Q: What does r2SCAN shifted to the HSE06 gap give for Na₇NbP₄ (space group Pmn2₁, No. 31)?
A: The calculated onset energy in excess of the band gap Eg is 0.11 eV, the direct-transition absorption onset at α = 10 × 10⁴ cm⁻¹ is 2.22 eV, the absorption coefficient at 589 nm from direct transitions is 4.4 per μm and the photovoltaic efficiency limit of a 0.5 μm film from direct optical transitions is 20.9 %.

Task: estimate the r2SCAN shifted to the HSE06 gap result for BiO₆RhSr₂ (space group C2/m, No. 12).
Answer: calculated onset energy in excess of the band gap Eg 0.41 eV, direct-transition absorption onset at α = 10 × 10⁴ cm⁻¹ 1.52 eV, absorption coefficient at 589 nm from direct transitions 59 per μm and photovoltaic efficiency limit of a 0.5 μm film from direct optical transitions 22.0 %

Q: What does r2SCAN+rVV10 shifted to the HSE06 gap give for Ag₂GeMgTe₄ (space group I4̄2m, No. 121)?
A: The calculated onset energy in excess of the band gap Eg is 0.04 eV, the direct-transition absorption onset at α = 10 × 10⁴ cm⁻¹ is 1.51 eV, the absorption coefficient at 589 nm from direct transitions is 22 per μm and the photovoltaic efficiency limit of a 0.5 μm film from direct optical transitions is 24.9 %.

Q: What does r2SCAN+U shifted to the HSE06 gap give for Ca₅ClCr₃O₁₂ (space group P6₃, No. 173)?
A: The calculated onset energy in excess of the band gap Eg is 0.02 eV, the direct-transition absorption onset at α = 10 × 10⁴ cm⁻¹ is 4.83 eV, the absorption coefficient at 589 nm from direct transitions is 0.00 per μm and the photovoltaic efficiency limit of a 0.5 μm film from direct optical transitions is 7.7 %.

Task: estimate the r2SCAN+rVV10 shifted to the HSE06 gap result for ordered Cs₁.₅Rb₀.₅AuBi (space group Pm, No. 6).
Answer: calculated onset energy in excess of the band gap Eg 0.31 eV, direct-transition absorption onset at α = 10 × 10⁴ cm⁻¹ 2.02 eV, absorption coefficient at 589 nm from direct transitions 14 per μm and photovoltaic efficiency limit of a 0.5 μm film from direct optical transitions 23.4 %

Task: estimate the r2SCAN shifted to the HSE06 gap result for AgF₆RbRu (space group P312, No. 149).
Answer: calculated onset energy in excess of the band gap Eg 0.00 eV, direct-transition absorption onset at α = 10 × 10⁴ cm⁻¹ 3.59 eV, absorption coefficient at 589 nm from direct transitions 0.00 per μm and photovoltaic efficiency limit of a 0.5 μm film from direct optical transitions 6.4 %

Task: estimate the r2SCAN+U shifted to the HSE06 gap result for Li2AgUBr8 (space group P-1).
Answer: calculated onset energy in excess of the band gap Eg 0.03 eV, direct-transition absorption onset at α = 10 × 10⁴ cm⁻¹ 1.96 eV and photovoltaic efficiency limit of a 0.5 μm film from direct optical transitions 20.5 %

Task: estimate the r2SCAN+rVV10 shifted to the HSE06 gap result for RbSnSeS2 (space group P-1).
Answer: calculated onset energy in excess of the band gap Eg 0.48 eV, direct-transition absorption onset at α = 10 × 10⁴ cm⁻¹ 3.17 eV, absorption coefficient at 589 nm from direct transitions 0.00 per μm and photovoltaic efficiency limit of a 0.5 μm film from direct optical transitions 9.4 %

Q: What does r2SCAN+rVV10 shifted to the HSE06 gap give for BaIn₂P₂ (space group P2₁/m, No. 11)?
A: The calculated onset energy in excess of the band gap Eg is 0.54 eV, the direct-transition absorption onset at α = 10 × 10⁴ cm⁻¹ is 2.23 eV, the absorption coefficient at 589 nm from direct transitions is 7.8 per μm and the photovoltaic efficiency limit of a 0.5 μm film from direct optical transitions is 20.5 %.

Q: What does r2SCAN shifted to the HSE06 gap give for Ca₃MgP₆Pa₂ (space group C2/m, No. 12)?
A: The calculated onset energy in excess of the band gap Eg is 0.20 eV, the direct-transition absorption onset at α = 10 × 10⁴ cm⁻¹ is 1.86 eV, the absorption coefficient at 589 nm from direct transitions is 38 per μm and the photovoltaic efficiency limit of a 0.5 μm film from direct optical transitions is 25.6 %.

Task: estimate the r2SCAN shifted to the HSE06 gap result for AgLi₃Pu₂S₆ (space group C2/m, No. 12).
Answer: calculated onset energy in excess of the band gap Eg 0.31 eV, direct-transition absorption onset at α = 10 × 10⁴ cm⁻¹ 1.46 eV, absorption coefficient at 589 nm from direct transitions 23 per μm and photovoltaic efficiency limit of a 0.5 μm film from direct optical transitions 23.8 %

Q: What does r2SCAN shifted to the HSE06 gap give for Li6US6 (space group R-3m)?
A: The calculated onset energy in excess of the band gap Eg is 0.36 eV, the direct-transition absorption onset at α = 10 × 10⁴ cm⁻¹ is 2.96 eV, the absorption coefficient at 589 nm from direct transitions is 0.00 per μm and the photovoltaic efficiency limit of a 0.5 μm film from direct optical transitions is 10.9 %.

Q: What does r2SCAN+rVV10 shifted to the HSE06 gap give for BiHRb₄ (space group Cmcm, No. 63)?
A: The calculated onset energy in excess of the band gap Eg is 0.26 eV, the direct-transition absorption onset at α = 10 × 10⁴ cm⁻¹ is 1.60 eV, the absorption coefficient at 589 nm from direct transitions is 27 per μm and the photovoltaic efficiency limit of a 0.5 μm film from direct optical transitions is 25.5 %.

Q: What does r2SCAN shifted to the HSE06 gap give for CrGdO₆Po (space group P3̄1c, No. 163)?
A: The calculated onset energy in excess of the band gap Eg is 0.13 eV, the direct-transition absorption onset at α = 10 × 10⁴ cm⁻¹ is 2.27 eV, the absorption coefficient at 589 nm from direct transitions is 2.2 per μm and the photovoltaic efficiency limit of a 0.5 μm film from direct optical transitions is 17.6 %.

Task: estimate the r2SCAN shifted to the HSE06 gap result for Ir₅Sb₅Ta₄ (space group I4̄, No. 82).
Answer: calculated onset energy in excess of the band gap Eg 0.61 eV, direct-transition absorption onset at α = 10 × 10⁴ cm⁻¹ 2.39 eV, absorption coefficient at 589 nm from direct transitions 0.38 per μm and photovoltaic efficiency limit of a 0.5 μm film from direct optical transitions 13.3 %

Q: What does r2SCAN shifted to the HSE06 gap give for Cs₂O₁₂Pu₃Y (space group C2/m, No. 12)?
A: The calculated onset energy in excess of the band gap Eg is 0.10 eV, the direct-transition absorption onset at α = 10 × 10⁴ cm⁻¹ is 2.43 eV, the absorption coefficient at 589 nm from direct transitions is 0.00 per μm and the photovoltaic efficiency limit of a 0.5 μm film from direct optical transitions is 15.8 %.

Task: estimate the r2SCAN shifted to the HSE06 gap result for Ca₂LaNaS₄ (space group P2/m, No. 10).
Answer: calculated onset energy in excess of the band gap Eg 0.95 eV, direct-transition absorption onset at α = 10 × 10⁴ cm⁻¹ 3.80 eV, absorption coefficient at 589 nm from direct transitions 0.00 per μm and photovoltaic efficiency limit of a 0.5 μm film from direct optical transitions 1.6 %

Task: estimate the r2SCAN+rVV10 shifted to the HSE06 gap result for Ag₂HfRb₂Te₄ (space group C222, No. 21).
Answer: calculated onset energy in excess of the band gap Eg 0.56 eV, direct-transition absorption onset at α = 10 × 10⁴ cm⁻¹ 2.93 eV, absorption coefficient at 589 nm from direct transitions 0.00 per μm and photovoltaic efficiency limit of a 0.5 μm film from direct optical transitions 9.7 %

Task: estimate the r2SCAN shifted to the HSE06 gap result for In₂O₃ (space group C2/m, No. 12).
Answer: calculated onset energy in excess of the band gap Eg 0.15 eV, direct-transition absorption onset at α = 10 × 10⁴ cm⁻¹ 3.78 eV, absorption coefficient at 589 nm from direct transitions 0.00 per μm and photovoltaic efficiency limit of a 0.5 μm film from direct optical transitions 8.5 %

Q: What does r2SCAN shifted to the HSE06 gap give for Ca5Al2P6 (space group Pbam)?
A: The calculated onset energy in excess of the band gap Eg is 0.10 eV, the direct-transition absorption onset at α = 10 × 10⁴ cm⁻¹ is 2.69 eV, the absorption coefficient at 589 nm from direct transitions is 2.1 per μm and the photovoltaic efficiency limit of a 0.5 μm film from direct optical transitions is 25.8 %.

Task: estimate the r2SCAN shifted to the HSE06 gap + SOC result for ordered Cs₁.₅K₀.₅CdPb (space group Pm, No. 6).
Answer: calculated onset energy in excess of the band gap Eg 0.28 eV, direct-transition absorption onset at α = 10 × 10⁴ cm⁻¹ 1.27 eV, absorption coefficient at 589 nm from direct transitions 59 per μm and photovoltaic efficiency limit of a 0.5 μm film from direct optical transitions 10.3 %

Task: estimate the r2SCAN shifted to the HSE06 gap result for CuS₂Sc (space group R3m, No. 160).
Answer: calculated onset energy in excess of the band gap Eg 1.06 eV, direct-transition absorption onset at α = 10 × 10⁴ cm⁻¹ 2.73 eV, absorption coefficient at 589 nm from direct transitions 0.00 per μm and photovoltaic efficiency limit of a 0.5 μm film from direct optical transitions 5.0 %

Q: What does r2SCAN+rVV10 shifted to the HSE06 gap give for Br₄Tl (space group C2/m, No. 12)?
A: The calculated onset energy in excess of the band gap Eg is 0.11 eV, the direct-transition absorption onset at α = 10 × 10⁴ cm⁻¹ is 2.53 eV, the absorption coefficient at 589 nm from direct transitions is 0.00 per μm and the photovoltaic efficiency limit of a 0.5 μm film from direct optical transitions is 12.6 %.

Task: estimate the r2SCAN shifted to the HSE06 gap + SOC result for Fr₂HgPo₂ (space group C2/m, No. 12).
Answer: calculated onset energy in excess of the band gap Eg 0.42 eV, direct-transition absorption onset at α = 10 × 10⁴ cm⁻¹ 2.16 eV, absorption coefficient at 589 nm from direct transitions 6.9 per μm and photovoltaic efficiency limit of a 0.5 μm film from direct optical transitions 20.4 %

Task: estimate the r2SCAN shifted to the HSE06 gap result for Tl2Ni2NpS4 (space group C2/m).
Answer: calculated onset energy in excess of the band gap Eg 0.20 eV, direct-transition absorption onset at α = 10 × 10⁴ cm⁻¹ 1.90 eV, absorption coefficient at 589 nm from direct transitions 26 per μm and photovoltaic efficiency limit of a 0.5 μm film from direct optical transitions 23.8 %

Task: estimate the r2SCAN+rVV10 shifted to the HSE06 gap result for Cu₂SnTe₂ (space group C2/c, No. 15).
Answer: calculated onset energy in excess of the band gap Eg 0.23 eV, direct-transition absorption onset at α = 10 × 10⁴ cm⁻¹ 0.91 eV and photovoltaic efficiency limit of a 0.5 μm film from direct optical transitions 7.9 %

Q: What does r2SCAN+U shifted to the HSE06 gap give for CoLa₂MnO₆ (space group C2/m, No. 12)?
A: The calculated onset energy in excess of the band gap Eg is 0.71 eV, the direct-transition absorption onset at α = 10 × 10⁴ cm⁻¹ is 3.05 eV, the absorption coefficient at 589 nm from direct transitions is 0.00 per μm and the photovoltaic efficiency limit of a 0.5 μm film from direct optical transitions is 3.2 %.

Q: What does r2SCAN shifted to the HSE06 gap give for Mg₄MnN₄ (space group P1̄, No. 2)?
A: The calculated onset energy in excess of the band gap Eg is 0.03 eV, the direct-transition absorption onset at α = 10 × 10⁴ cm⁻¹ is 1.63 eV, the absorption coefficient at 589 nm from direct transitions is 12 per μm and the photovoltaic efficiency limit of a 0.5 μm film from direct optical transitions is 30.8 %.

Q: What does r2SCAN+U+rVV10 shifted to the HSE06 gap give for F₆H₈MoN₂ (space group P3̄m1, No. 164)?
A: The calculated onset energy in excess of the band gap Eg is 3.27 eV, the direct-transition absorption onset at α = 10 × 10⁴ cm⁻¹ is 5.51 eV, the absorption coefficient at 589 nm from direct transitions is 0.00 per μm and the photovoltaic efficiency limit of a 0.5 μm film from direct optical transitions is 1.8 %.

Q: What does r2SCAN+U shifted to the HSE06 gap give for Cl₆MnNa₃ (space group P2₁/c, No. 14)?
A: The calculated onset energy in excess of the band gap Eg is 0.03 eV, the direct-transition absorption onset at α = 10 × 10⁴ cm⁻¹ is 2.51 eV, the absorption coefficient at 589 nm from direct transitions is 0.12 per μm and the photovoltaic efficiency limit of a 0.5 μm film from direct optical transitions is 15.7 %.

Q: What does r2SCAN shifted to the HSE06 gap give for alpha-FHoS (remark: 4f levels left out)?
A: The calculated onset energy in excess of the band gap Eg is 0.45 eV, the direct-transition absorption onset at α = 10 × 10⁴ cm⁻¹ is 4.16 eV, the absorption coefficient at 589 nm from direct transitions is 0.00 per μm and the photovoltaic efficiency limit of a 0.5 μm film from direct optical transitions is 9.3 %.

Task: estimate the r2SCAN+rVV10 shifted to the HSE06 gap result for Li₄PmTb₃Te₈ (space group R3̄m, No. 166) (remark: 4f levels left out).
Answer: calculated onset energy in excess of the band gap Eg 1.25 eV, direct-transition absorption onset at α = 10 × 10⁴ cm⁻¹ 2.75 eV, absorption coefficient at 589 nm from direct transitions 0.060 per μm and photovoltaic efficiency limit of a 0.5 μm film from direct optical transitions 5.7 %